First-principles data

1. Th4N4BrCl3 (I4mm, No. 107): r2SCAN+SOC unit cell volume 480.1 Å³, number of formula units Z 2